At the r²SCAN with HSE06's shift level, a-Al2O3–MgO–SiO2–Y2O3 (35.3 mol% Al2O3, 37.4 mol% MgO, 18.7 mol% SiO2, 8.6 mol% Y2O3) (remark: a learned potential made the glass) shows a calculated Tauc gap of 5.624 eV and a refractive index at 633 nm of 1.692. According to r²SCAN with HSE06's shift, a-HfO2–SiO2–Al2O3 (66.3 mol% HfO2, 25 mol% SiO2, 8.7 mol% Al2O3) (remark: a learned potential made the glass) has a calculated Tauc gap of 5.796 eV and a refractive index at 633 nm of 1.906. At the r²SCAN with HSE06's shift level, a-SiO2–CaO (83 mol% SiO2, 17 mol% CaO) (remark: a learned potential made the glass) shows a calculated Tauc gap of 6.846 eV and a refractive index at 633 nm of 1.521. According to r²SCAN with HSE06's shift, a-Ge38Sb27Se35 (at.%) (remark: a learned potential made the glass; this method failed a lab check: Tauc gap, between like materials) has a calculated Tauc gap of 0.514 eV. At the r²SCAN with HSE06's shift level, a-Ta2O5–La2O3–Al2O3 (60 mol% Ta2O5, 23 mol% La2O3, 17 mol% Al2O3) (remark: a learned potential made the glass) shows a calculated Tauc gap of 4.833 eV and a refractive index at 633 nm of 2.040. At the r²SCAN with HSE06's shift level, a-SiO2–MgO–CaO (75 mol% SiO2, 19 mol% MgO, 6 mol% CaO) (remark: a learned potential made the glass) shows a calculated Tauc gap of 6.602 eV and a refractive index at 633 nm of 1.525. At the r²SCAN with HSE06's shift level, a-HfO2–SrO–Ta2O5–TiO2 (50.6 mol% HfO2, 24.7 mol% SrO, 12.4 mol% Ta2O5, 12.4 mol% TiO2) (remark: a learned potential made the glass) shows a calculated Tauc gap of 4.754 eV and a refractive index at 633 nm of 2.029. At the r²SCAN with HSE06's shift level, amorphous Al78Si22 oxynitride with 7% N (remark: a learned potential made the glass) shows a calculated Tauc gap of 5.640 eV and a refractive index at 633 nm of 1.664. According to r²SCAN with HSE06's shift, a-Ge46Te28Se26 (at.%) (remark: a learned potential made the glass; this method failed a lab check: Tauc gap, between like materials) has a calculated Tauc gap of 0.602 eV. At the r²SCAN with HSE06's shift level, a-Al2O3-Sc2O3-La2O3 (molar ratio 54:28:18) (remark: a learned potential made the glass) shows a calculated Tauc gap of 5.731 eV and a refractive index at 633 nm of 1.868. At the r²SCAN with HSE06's shift level, a-SnO2–ZnO–SiO2–Ga2O3 (65.6 mol% SnO2, 19.8 mol% ZnO, 10.4 mol% SiO2, 4.2 mol% Ga2O3) (remark: a learned potential made the glass) shows a calculated Tauc gap of 2.460 eV and a refractive index at 633 nm of 2.003. At the r²SCAN with HSE06's shift level, amorphous Sn44Ga29Si27 oxide (remark: a learned potential made the glass) shows a calculated Tauc gap of 3.081 eV and a refractive index at 633 nm of 1.871. At the r²SCAN with HSE06's shift level, amorphous Ta52Ge27Pb21 oxide (remark: a learned potential made the glass) shows a calculated Tauc gap of 4.431 eV and a refractive index at 633 nm of 2.041. At the r²SCAN with HSE06's shift level, amorphous Si60K21Ca19 oxide (remark: a learned potential made the glass) shows a calculated Tauc gap of 6.214 eV and a refractive index at 633 nm of 1.541. At the r²SCAN with HSE06's shift level, amorphous Ta94Ga6 oxide (remark: a learned potential made the glass) shows a calculated Tauc gap of 4.605 eV and a refractive index at 633 nm of 2.064. According to r²SCAN with HSE06's shift, a-Nb2O5–WO3–La2O3–TiO2 (32.6 mol% Nb2O5, 40.6 mol% WO3, 12.3 mol% La2O3, 14.5 mol% TiO2) (remark: a learned potential made the glass) has a calculated Tauc gap of 4.271 eV. At the r²SCAN with HSE06's shift level, amorphous Hf55Sr25La20 oxide (remark: a learned potential made the glass) shows a calculated Tauc gap of 5.447 eV and a refractive index at 633 nm of 1.982. According to r²SCAN with HSE06's shift, a-Si0.62B0.23Al0.15O1.32N0.33 (remark: a learned potential made the glass) has a calculated Tauc gap of 5.89 eV and a refractive index at 633 nm of 1.571. At the r²SCAN with HSE06's shift level, a-Ge13Te30Se47S10 (at.%) (remark: a learned potential made the glass; this method failed a lab check: Tauc gap, between like materials) shows a calculated Tauc gap of 0.942 eV. At the r²SCAN with HSE06's shift level, a-Ge11As18Sb15Se56 (at.%) (remark: a learned potential made the glass; this method failed a lab check: Tauc gap, between like materials) shows a calculated Tauc gap of 1.508 eV. According to r²SCAN with HSE06's shift, amorphous Hf69Y17Si9Al5 oxide (remark: a learned potential made the glass) has a calculated Tauc gap of 5.618 eV and a refractive index at 633 nm of 2.017. At the r²SCAN with HSE06's shift level, a-SiO0.53N0.98 (remark: a learned potential made the glass) shows a calculated Tauc gap of 5.15 eV and a refractive index at 633 nm of 1.840. At the r²SCAN with HSE06's shift level, a-Ge25Si22Se53 (at.%) (remark: a learned potential made the glass; this method failed a lab check: Tauc gap, between like materials) shows a calculated Tauc gap of 1.350 eV. According to r²SCAN with HSE06's shift, a-La2O3–GeO2–TiO2–Ta2O5 (20.1 mol% La2O3, 35.1 mol% GeO2, 35.1 mol% TiO2, 9.7 mol% Ta2O5) (remark: a learned potential made the glass) has a calculated Tauc gap of 4.436 eV and a refractive index at 633 nm of 2.054.